Calculated properties

At the r²SCAN with HSE06 band edges level, the interface between Zr2Si and Si(110), with interfacial Se (remark: this method failed its lab check) shows an electron barrier of 0.31 eV and a hole barrier of 0.81 eV. According to r²SCAN with HSE06 band edges, the interface between Hf3Rh5 and 6H-SiC(0001) (remark: this method failed its lab check) has an electron barrier of 1.04 eV and a hole barrier of 1.87 eV. According to r²SCAN+rVV10 with HSE06 band edges, Pt(111) on LiNbO3(11−20) (lithium niobate structure) has an electron barrier of 1.58 eV. At the r²SCAN with HSE06 band edges level, Ti5Si3 on Si(001), with segregated C (remark: this method failed its lab check) shows an electron barrier of 0.30 eV and a hole barrier of 0.82 eV. At the r²SCAN+rVV10 with HSE06 band edges level, I4/m Nb5Se4(110) deposited on P21/m ZrS3(001) (remark: this method failed a lab check: a barrier's change between two metals on one substrate) shows an electron barrier of 0.268 eV and a hole barrier of 1.70 eV. At the r²SCAN+rVV10 with HSE06 band edges level, Fd-3m SrPd2(111) deposited on P-6m2 GaSe(0001) (remark: this method failed a lab check: a barrier's change between two metals on one substrate) shows an electron barrier of 0.16 eV and a hole barrier of 1.62 eV. At the r²SCAN with HSE06 band edges level, the interface between Ni2Si and 3C-SiC(110) (remark: this method failed its lab check) shows an electron barrier of 0.69 eV and a hole barrier of 1.54 eV. Experimentally, Ni2Si on SiC (4H) has a Schottky barrier for electrons of 1.6 eV (298 K, typical value, thermionic emission analysis, I-V) and a Schottky barrier for holes of 0.75 eV (Al-implanted p-type, 1e20 cm-3, annealed ohmic contact, thermionic field emission analysis, contact resistivity vs temperature). According to r²SCAN+rVV10 with HSE06 band edges, Fm-3m ZrB12(110) deposited on Ia-3 Y2O3(110) (remark: this method failed a lab check: a barrier's change between two metals on one substrate) has an electron barrier of 1.78 eV and a hole barrier of 3.90 eV.